La2ScSn2 in P4/mbm by r²SCAN → states at the Fermi level 0.56 per eV per atom
CrTa2O5N in P1 by r2SCAN+U → electron mass (at 9° from [1−10]) 0.89 m_e, electron mass (at 10° from the normal to the ab plane) 1.2 m_e, electron mass (at 4° from [110]) 2.9 m_e
Sm3CoGaS7 in P63 by r²SCAN → electron mass (along c) 3.3 m_e
GaN, indium-sulfur pair (InGa–SN) by HSE → binding energy (positive if they attract) (Fermi level at the valence band's top) -0.21 eV, binding energy (positive if they attract) (Fermi level at mid-gap) -0.21 eV, binding energy (positive if they attract) (Fermi level at the conduction band's bottom) -0.21 eV, binding energy (positive if they attract) (between neutral defects) -0.21 eV
C15 RbBi2 by BLYP → formation energy -0.3 eV per atom
Fe0.25Ni0.75Si in P213, random mixed crystal by r²SCAN → formation energy -0.4 eV per atom
CuClF10 in P21/c by r2SCAN+rVV10 → elastic constant (C46) -1.8 GPa
RbLiHfS3 in Cmcm, calculated at 300 K by r²SCAN → lattice thermal conductivity within one 100 nm grain (a) 2.9 W/(m K), lattice thermal conductivity within one 100 nm grain (b) 0.61 W/(m K), lattice thermal conductivity within one 100 nm grain (c) 2.5 W/(m K)
amorphous 48.6Al2O3·34.9La2O3·16.5ZrO2 by r2SCAN+rVV10 (remark: a learned potential made the glass) → density 4.79 g/cm³
FeSiO4 in C2/c by r2SCAN+U → shear modulus 68 GPa, Young's modulus 170 GPa
Mn2CoB2 in Cmmm by r²SCAN → bulk modulus 220 GPa
Sr2LaMoO6 in P21/c by r2SCAN+U shifted to the HSE06 gap → calculated onset above band gap 0.46 eV, onset of direct absorption at 10 per μm 3.29 eV, direct absorption at 589 nm 0.86 per μm, efficiency of an ideal solar cell 0.5 μm thick by direct absorption 11.4 %
interface between Ni3Fe and a-HfSiO4 by r²SCAN (remark: a learned potential made the glass; this method failed a lab check: effective work function on HfO₂) → effective work function 4.51 eV
Mg(0001) [P63/mmc] on a CaPtO3(010) [Cmcm] substrate, coincidence cell 2 by r2SCAN+rVV10 → shortest distance across 1.94 Å, interface dipole -2.61 eV
Rh2Sn3S3 in R-3 by r²SCAN → electron density of states mass 4.8 m_e, effective density of conduction states at 300 K 2.7e+20 per cm³, distance to the next conduction band 0.00 eV, hole mass 0.25 m_e, hole density of states mass 0.23 m_e, effective density of valence states at 300 K 2.9e+18 per cm³
rhombohedral DyOF, dysprosium vacancy (VDy), at the defect's most favorable μ limit by r2SCAN with HSE06 band edges → formation energy with Fermi level in mid gap 1.73 eV
Y5Sc4Ir4 in I4/m by r²SCAN → plasma frequency 1.98 eV, rms Fermi velocity 1.77 ×10⁵ m/s, resistivity times mean free path 24.5 ×10⁻¹⁶ Ω m², lowest plasma frequency 1.82 eV, highest plasma frequency 2.27 eV, resistivity times mean free path along best axis 20.0 ×10⁻¹⁶ Ω m²
ScHfSb in I4/mmm by r²SCAN → unscreened plasma energy of free electrons 3.60 eV, least unscreened plasma energy over polarisations 2.85 eV, lowest plasmon 16.88 eV, sunlight absorbed by an opaque piece 49 %, daylight through a 10 nm film 38 %, width of hyperbolic range 0.00 eV
Gd4NiCr2TiO12 in P-1 by GGA-PBEsol → formation energy -2.9 eV per atom
Li2NiAl8 in P4/mmm by r²SCAN → formation energy -0.2 eV per atom
RbKMgCl4 in Pnma by r²SCAN → volume 36 Å³ per atom
RaSr2Se3 in P-3m1 by r2SCAN+rVV10 → energy above hull 21 meV/atom, cohesive energy 4.60 eV/atom, density 5.31 g/cm³, formation energy with spin-orbit coupling -2.321 eV/atom
Rb2LiBiO3 in P213, temperature: 300 by Boltzmann equation in PET-MAD, on a structure that the potential relaxed and DFT didn't → share of the lattice thermal conductivity that is tunnelling between modes at 300 K by the Boltzmann equation in a learned potential 17.00 %, share of the heat-carrying phonons' scattering that is by four-phonon collisions at 300 K by the Boltzmann equation in a learned potential 11.0 %, free path beyond which half of the heat is carried at 300 K by the Boltzmann equation in a learned potential 31.0 nm, lattice thermal conductivity along a at 300 K by the Boltzmann equation in a learned potential 1.15 W/(m K), lattice thermal conductivity along b at 300 K by the Boltzmann equation in a learned potential 1.15 W/(m K), lattice thermal conductivity along c at 300 K by the Boltzmann equation in a learned potential 1.15 W/(m K)
VSnPt2Se8 in C2/m, 2D form, 2 layers thick by PBEsol+DMFT → largest lasting moment of a d shell in the paramagnet 1.264 μB, largest instantaneous moment of a d shell 2.046 μB, mass enhancement of the quasiparticles 2.734
6H-SiC in P63mc, carbon interstitial (C_i) by HSE → emission width at 300 K (electron capture at charge +2) 0.57 eV
Zr2Cu2SnSiAs2 in P-4m2 by r²SCAN → field gradient Vzz (Si) -4.03 ×10²¹ V/m², field gradient's asymmetry (Si) 0.00, field gradient Vzz (As) 8.27 ×10²¹ V/m², field gradient's asymmetry (As) 0.02, quadrupole coupling size (As) 62.2 MHz, highest NQR line (As) 31.1 MHz
La6CoPb2 in Amm2, (031)-oriented surface by r²SCAN → surface energy 0.8 J/m²
Mg3Zr2Pt2 in R-3m by r²SCAN → mean interband ε2 from 800 to 2500 nm 28
Zr2Cu2Zn15 in R-3m by r²SCAN → electrons per atom (filled shells, Zr 4d) 3.8, band centre from the Fermi level (filled shells, Zr 4d) -1.83 eV, electrons per atom (filled shells, Cu 3d) 9.8, band centre from the Fermi level (filled shells, Cu 3d) -3.09 eV, electrons per atom (filled shells, Zn 3d) 10, band centre from the Fermi level (filled shells, Zn 3d) -7.85 eV
CuNiO2 in R-3m by GGA-PBEsol → magnetic moment 0.2 μB per atom
CaHe2TiF6 in Fm-3m by GGA-PBEsol → volume 14 Å³ per atom
ZrTa5Mo6 in C2/m, neutral antisite tantalum on the molybdenum sublattice (TaMo) (14-fold site), 24-atom simulation cell by BEEF-vdW → density of states within about 0.4 eV of the Fermi level 0.951 states/eV per atom